{"formula": "ordered Ga0.5In0.5N", "sg": "P3m1", "xc": "PBEsol+D3", "cell volume [Å³]": 53.71, "number of atoms in the cell": 4}
{"formula": "SnTe (tin(II) telluride)", "sg": "P6_3/mmc", "xc": "rev-vdW-DF2", "volume of the conventional unit cell [Å³]": 131.1, "number of atoms in the cell": 4}
{"formula": "Cd2HgSeTe2", "sg": "P3m1", "xc": "revPBE+D3(BJ)", "cell volume V [Å³]": 191.6, "number of atoms in the cell": 6, "volume per atom [Å³]": 31.93}
{"formula": "Pt6Ga2B", "sg": "Fm-3m", "xc": "r²SCAN", "cell volume V [Å³]": 524.5, "number of atoms in the cell": 36}
{"formula": "RbCsGeF6", "sg": "P3m1", "xc": "vdW-DF", "cell volume V [Å³]": 165.2, "number of formula units Z": 1}
{"formula": "NbWRu2O8", "sg": "P2/m", "xc": "GGA-PBE", "cell volume V [Å³]": 135.5, "number of formula units Z": 1}
{"formula": "Co4P4SeS3", "sg": "R3", "xc": "GGA-PBEsol", "unit-cell volume (hexagonal axes) [Å³]": 469.6, "number of formula units Z": 3}
{"formula": "PbGe7", "sg": "P3m1", "xc": "GGA-PBE", "unit cell volume [Å³]": 208.9, "number of atoms in the cell": 8, "volume per atom [Å³]": 26.11}
{"formula": "Rb2Cu2GeS4", "sg": "C222", "xc": "rev-vdW-DF2", "conventional cell volume (18 atoms) [Å³]": 400.3}
{"formula": "HfTiGeSi3", "sg": "C2", "xc": "HSE06", "unit cell volume [Å³]": 184.9, "number of formula units Z": 2}
{"formula": "Sr8Y3BiCu8Nb4O32", "sg": "P1", "xc": "r2SCAN+U", "volume of the conventional unit cell (56 atoms) [Å³]": 696.6}
{"formula": "NbWMo6", "sg": "P4/mmm", "xc": "r²SCAN", "volume of the unit cell [Å³]": 127.4, "number of atoms in the cell": 8}
{"formula": "Zn3GeAl", "sg": "P6_3mc", "xc": "r²SCAN", "unit cell volume [Å³]": 157.3, "number of formula units Z": 2}
{"formula": "In4PAsSb2", "sg": "Pmm2", "xc": "PET-OMat-S (machine-learned potential)", "cell volume [Å³]": 256.9, "number of formula units Z": 1}
{"formula": "LuUOs4", "sg": "F-43m", "xc": "r²SCAN", "unit-cell volume [Å³]": 422.9, "number of formula units Z": 4, "volume per atom [Å³]": 17.62}
{"formula": "Ca6MgCd3Ga2", "sg": "I4mm", "xc": "SOGGA", "unit cell volume [Å³]": 623.6, "number of formula units Z": 2}
{"formula": "scheelite-type KOsO4", "xc": "r2SCAN+rVV10", "cell volume [Å³]": 392.2, "number of atoms in the cell": 24}
{"formula": "PbF2", "sg": "Fm-3m", "xc": "BLYP", "unit-cell volume (12 atoms) [Å³]": 222.8}
{"formula": "Tl2WOS3", "sg": "Pnma", "xc": "HSE06+D3", "unit cell volume [Å³]": 814.8, "number of atoms in the cell": 28}
{"formula": "Na4Ca3Pb2O9", "sg": "C2/m", "xc": "r²SCAN", "unit cell volume [Å³]": 470.2, "number of formula units Z": 2}
{"formula": "Au2SiTe3", "sg": "Cc", "xc": "HSE06", "unit cell volume (24 atoms) [Å³]": 704.2}
{"formula": "BeInAsTe", "sg": "R3m", "xc": "r2SCAN+rVV10", "volume of the conventional unit cell (hexagonal axes, 60 atoms) [Å³]": 1530}
{"formula": "MgScCuZn", "sg": "P42/mmc", "xc": "PET-MAD-S 1.6 (machine-learned potential)", "unit-cell volume (Z = 2) [Å³]": 136.8, "volume per atom [Å³]": 17.10}
{"formula": "CaB3C3", "sg": "P-62m", "xc": "GGA-PBEsol", "volume of the conventional unit cell [Å³]": 82.60, "number of formula units Z": 1}